First-principles data

| Formula | Symmetry | Functional | Result |
|---|---|---|---|
| t-HfO2 | - | MACE-MPA-0+D3(BJ) (machine-learned potential) | unit cell volume 66.14 Å³; number of atoms in the cell 6 |
| Rh4Nb4SbAs3 | P-43m, No. 215 | r2SCAN+rVV10 | cell volume 216.2 Å³; number of formula units Z 1 |
| Te4Sb3AsI4 | Cm | SevenNet-l3i5+D3(BJ) (machine-learned potential) | unit cell volume (24 atoms) 833.3 Å³; volume per atom 34.72 Å³ |
| hexagonal Li3P | - | r²SCAN | unit cell volume 117.0 Å³; number of atoms in the cell 8 |
| GaAg3SiO5 | P21/c, No. 14 | r²SCAN | unit cell volume 548.8 Å³; number of atoms in the cell 40 |
| Fe3WGe4 | R3, No. 146 | r2SCAN+rVV10 | volume of the unit cell (hexagonal axes) 331.2 Å³; number of formula units Z 3; volume per atom 13.80 Å³ |
| IrNaK3O6 | R-3c, No. 167 | r²SCAN | unit cell volume (hexagonal axes) 1042 Å³; number of formula units Z 6 |
| RuO2 | Pa-3 | r2SCANh | volume of the conventional unit cell 114.4 Å³; number of atoms in the cell 12; volume per atom 9.530 Å³ |
| FeCo6 | Cmcm | GGA-PBEsol | cell volume 305.5 Å³; number of atoms in the cell 28 |
| Bi2IrHf5 | I4/mcm, No. 140 | r2SCAN+rVV10 | cell volume V (32 atoms) 687.0 Å³ |
| Ag2HgGeSe4 | Pmn21 | PET-OMat-S (machine-learned potential) | unit cell volume 440.3 Å³; number of atoms in the cell 16 |
| AlGaLu2O6 | Cm, No. 8 | GGA-PBEsol | unit cell volume 229.9 Å³; number of formula units Z 2 |
| TiMnRhCo | F-43m | AM05 | unit cell volume (16 atoms) 208.1 Å³ |
| CsB3H8 | Cmc21, No. 36 | r²SCAN | cell volume (Z = 4) 564.5 Å³; volume per atom 11.76 Å³ |
| Cu3RhSc4 | P4/mmm, No. 123 | MACE-MPA-0 (machine-learned potential) | conventional cell volume (Z = 1) 137.3 Å³ |
| GeSb2Te4 | R3m, No. 160 | r2SCAN+rVV10 | unit cell volume (hexagonal axes, 21 atoms) 656.4 Å³ |
| Cs2SiO2(OH)2 | C2/c | r²SCAN | conventional cell volume (36 atoms) 599.8 Å³; volume per atom 16.66 Å³ |
| L12 FePt3 | Pm-3m | HSE | cell volume V 58.96 Å³; number of formula units Z 1 |
| A15 PtMo3 | Pm-3n, No. 223 | HSE | volume of the conventional unit cell 122.1 Å³; number of formula units Z 2 |
| Sc2HfPt3 | Immm | GGA-PBEsol | conventional cell volume (12 atoms) 218.9 Å³; volume per atom 18.24 Å³ |
| GaAgPtPd | I4/mmm, No. 139 | r2SCAN+SOC | conventional cell volume 244.5 Å³; number of formula units Z 4 |
| Sn3Mg5Sr | P4/mmm, No. 123 | r²SCAN | unit cell volume 232.2 Å³; number of atoms in the cell 9; volume per atom 25.80 Å³ |
| TiNiAl2 | Cmcm | r²SCAN | unit cell volume 228.9 Å³; number of atoms in the cell 16 |
| SnZnMgGeO6 | R3, No. 146 | GGA-PBEsol | unit cell volume (hexagonal axes) 317.0 Å³; number of formula units Z 3 |
| V5K3O14 | P-1, No. 2 | r2SCAN+rVV10 | unit cell volume (44 atoms) 645.9 Å³ |
| Ba2Fe2Rh2BiAs3 | C2 | r²SCAN | unit cell volume (20 atoms) 439.4 Å³; volume per atom 21.97 Å³ |
| NbAlO4 | Pnc2, No. 30 | GGA-PBEsol | cell volume 120.8 Å³; number of formula units Z 2 |
| Al4CuIr | P4/mcc, No. 124 | OFR2 | cell volume V (Z = 2) 184.7 Å³ |
| AlSc2F9 | P-3m1, No. 164 | r²SCAN | unit-cell volume 175.9 Å³; number of atoms in the cell 12; volume per atom 14.66 Å³ |
| MoPAs | Cmc21, No. 36 | r2SCAN+rVV10 | cell volume 188.6 Å³; number of formula units Z 4 |
| Co2ZnGe | Cmmm | HSE | unit cell volume 91.60 Å³; number of atoms in the cell 8 |
| TaNbI6Br2 | C2 | HSE06+D3 | unit cell volume 721.9 Å³; number of atoms in the cell 20 |